Within PBE, SnSi4C5 (R3m) is found to have a volume of the unit cell (hexagonal axes) of 348.2 Å³, a number of formula units Z of 3 and a volume per atom of 11.61 Å³. KPd3As2 (R-3m) was studied in r2SCAN, where its volume of the unit cell (hexagonal axes) equals 405.0 Å³, its number of atoms in the cell equals 18 and its volume per atom equals 22.50 Å³. Ni2CuAl (P4/mmm) was studied in r2SCAN, where its volume of the unit cell (4 atoms) equals 44.81 Å³. Within r2SCAN, Ga3BN2P2 (P-4m2) is found to have a volume of the unit cell of 107.5 Å³, a number of atoms in the cell of 8 and a volume per atom of 13.44 Å³. GaBPSb (P3m1) was studied in AM05, where its volume of the unit cell equals 77.32 Å³ and its number of formula units Z equals 1. Within PET-OMAD-S (machine-learned potential), Pb3Zn2S5 (R-3m) is found to have a volume of the unit cell (hexagonal axes) of 638.2 Å³ and a number of atoms in the cell of 30. Ce2SbBr2 (P-3m1) was studied in r2SCAN+rVV10, where its volume of the unit cell (5 atoms) equals 170.2 Å³. RuCoAl2 (P2_1) was studied in LDA, where its volume of the unit cell equals 100.3 Å³, its number of atoms in the cell equals 8 and its volume per atom equals 12.54 Å³. CaMg3Te4 (P-43m) was studied in PBEsol, where its volume of the unit cell equals 285.8 Å³ and its number of formula units Z equals 1. In4Sn4Bi3Sb (P-43m) was studied in r2SCAN+rVV10+SOC, where its volume of the unit cell equals 394.8 Å³, its number of formula units Z equals 1 and its volume per atom equals 32.90 Å³. CaAuC3 (P-3m1) was studied in r2SCAN, where its volume of the unit cell (Z = 2) equals 143.7 Å³. Mn2PtO6 (Pnnm) was studied in r2SCAN+U, where its volume of the unit cell equals 175.7 Å³ and its number of formula units Z equals 2. Within HSE06, ZrTaNbSb (I4/mmm) is found to have a volume of the unit cell (16 atoms) of 314.5 Å³. CdHgZn2Te4 (P-42m) was studied in PBEsol+D3(BJ), where its volume of the unit cell equals 237.7 Å³, its number of atoms in the cell equals 8 and its volume per atom equals 29.72 Å³. CuMnPu2O8 (Cmmm) was studied in r2SCAN+U, where its volume of the unit cell (24 atoms) equals 289.0 Å³. CuZnGaS3 (C222) was studied in r2SCAN, where its volume of the unit cell equals 453.4 Å³ and its number of formula units Z equals 4. TiAuAl (P-6m2) was studied in PET-OMat-S (machine-learned potential), where its volume of the unit cell equals 50.30 Å³, its number of atoms in the cell equals 3 and its volume per atom equals 16.77 Å³. Ta2RhZn (P4/nmm) was studied in r2SCAN, where its volume of the unit cell (16 atoms) equals 253.1 Å³. CuAuSn (R-3m) was studied in r2SCAN+SOC, where its volume of the unit cell (hexagonal axes, Z = 6) equals 342.0 Å³. Within mBEEF, TiNi2Au (P4/mmm) is found to have a volume of the unit cell of 52.21 Å³, a number of atoms in the cell of 4 and a volume per atom of 13.05 Å³. Ga5N4As (I-4m2) was studied in PET-MAD-S 1.6 (machine-learned potential), where its volume of the unit cell (20 atoms) equals 263.7 Å³. MgZn3La4Sn4 (C2/m) was studied in PBEsol (remark: doubtful: it relaxed to a cell whose proportions differ from the given one's by over 8%), where its volume of the unit cell equals 622.8 Å³ and its number of formula units Z equals 2. LaBiAl2O6 (P4/mmm) was studied in RPBE, where its volume of the unit cell equals 112.1 Å³ and its number of formula units Z equals 1. Within vdW-DF-C09, Al8P5As2Sb (R3m) is found to have a volume of the unit cell (hexagonal axes) of 1077 Å³, a number of formula units Z of 3 and a volume per atom of 22.44 Å³. PbF2 (Fm-3m) was studied in HSE06+D3, where its volume of the unit cell (Z = 4) equals 205.9 Å³. Rh3Te8 (R-3) was studied in r2SCAN, where its volume of the unit cell (hexagonal axes, 33 atoms) equals 826.0 Å³ and its volume per atom equals 25.03 Å³. CsAuSe2 (P4/mbm) was studied in r2SCAN, where its volume of the unit cell equals 263.8 Å³, its number of formula units Z equals 2 and its volume per atom equals 32.98 Å³. Ce2GaSb4As (Cmmm) was studied in PET-OMat-S (machine-learned potential), where its volume of the unit cell (32 atoms) equals 801.1 Å³. Ag2AuVTe4 (P-42m) was studied in LDA, where its volume of the unit cell equals 229.7 Å³, its number of formula units Z equals 1 and its volume per atom equals 28.71 Å³. Within r2SCAN, Ba2Mg2AlGa (Imma) is found to have a volume of the unit cell of 756.1 Å³ and a number of atoms in the cell of 24. Within HSEsol, antimony sulfobromide (Pnma) is found to have a volume of the unit cell of 319.1 Å³, a number of atoms in the cell of 12 and a volume per atom of 26.59 Å³. ZrPt2Ni (I4/mmm) was studied in HISS, where its volume of the unit cell equals 120.8 Å³, its number of atoms in the cell equals 8 and its volume per atom equals 15.10 Å³.